When LiAcO2 (Cmcm) is calculated with r²SCAN, the mean Bader charge on lithium atoms is 0.87 e, the mean Bader charge on actinium atoms is 2.19 e and the mean Bader charge on oxygen atoms is -1.53 e.

When Pt3CuZn6 (P21/m) is calculated with r²SCAN, the mean Bader charge on platinum atoms is -0.86 e, the mean Bader charge on copper atoms is -0.03 e and the mean Bader charge on zinc atoms is 0.44 e.

We ran r²SCAN on Ba3Pt3Sn (Cmcm) and found that its mean Bader charge on barium atoms is 1.21 e, its mean Bader charge on platinum atoms is -1.17 e and its mean Bader charge on tin atoms is -0.12 e.

When La2MgGaSe5 (Cmc21) is calculated with r2SCAN+rVV10, the mean Bader charge on lanthanum atoms is 1.79 e, the mean Bader charge on magnesium atoms is 1.68 e, the mean Bader charge on gallium atoms is 0.90 e and the mean Bader charge on selenium atoms is -1.23 e.

When MgCo2Ga (P4/mmm) is calculated with r²SCAN, the mean Bader charge on magnesium atoms is 1.56 e, the mean Bader charge on cobalt atoms is -0.82 e and the mean Bader charge on gallium atoms is 0.07 e.

When CaCoN (P4/mmm) is calculated with r²SCAN, the mean Bader charge on calcium atoms is 1.43 e, the mean Bader charge on cobalt atoms is 0.14 e and the mean Bader charge on nitrogen atoms is -1.57 e.

When Nb4MnRu3 (P4/mmm) is calculated with r²SCAN, the mean Bader charge on niobium atoms is 1.03 e, the mean Bader charge on manganese atoms is -0.66 e and the mean Bader charge on ruthenium atoms is -1.15 e.

We ran r²SCAN on CaCo2GeN (Cmcm) and found that its mean Bader charge on calcium atoms is 1.43 e, its mean Bader charge on cobalt atoms is 0.15 e, its mean Bader charge on germanium atoms is -0.37 e and its mean Bader charge on nitrogen atoms is -1.36 e.

We ran r²SCAN on TiNb2P (Cmcm) and found that its mean Bader charge on titanium atoms is 1.13 e, its mean Bader charge on niobium atoms is 0.32 e and its mean Bader charge on phosphorus atoms is -1.78 e.

When La5NiAg4 (P4/mmm) is calculated with r²SCAN, the mean Bader charge on lanthanum atoms is 1.27 e, the mean Bader charge on nickel atoms is -1.34 e and the mean Bader charge on silver atoms is -1.25 e.

We ran r2SCAN+rVV10 on K5CuSb2 (R-3m) and found that its mean Bader charge on potassium atoms is 0.72 e, its mean Bader charge on copper atoms is -0.41 e and its mean Bader charge on antimony atoms is -1.61 e.

We ran r2SCAN+rVV10 on CaSb3 (P-1) and found that its mean Bader charge on calcium atoms is 1.41 e and its mean Bader charge on antimony atoms is -0.47 e.

We ran r²SCAN on Ca2Ga2Ge (C2/m) and found that its mean Bader charge on calcium atoms is 1.33 e, its mean Bader charge on gallium atoms is -0.81 e and its mean Bader charge on germanium atoms is -1.04 e.

When CaGe3S4 (Pm) is calculated with r2SCAN+rVV10, the mean Bader charge on calcium atoms is 1.51 e, the mean Bader charge on germanium atoms is 0.83 e and the mean Bader charge on sulfur atoms is -1.00 e.

When V2MoO8 (C2/m) is calculated with r²SCAN, the mean Bader charge on vanadium atoms is 2.35 e, the mean Bader charge on molybdenum atoms is 2.97 e and the mean Bader charge on oxygen atoms is -0.96 e.

We ran r2SCAN+rVV10 on C12H16N6Zn (Fddd) and found that its mean Bader charge on zinc atoms is 1.22 e, its mean Bader charge on carbon atoms is 0.38 e, its mean Bader charge on nitrogen atoms is -1.35 e and its mean Bader charge on hydrogen atoms is 0.14 e.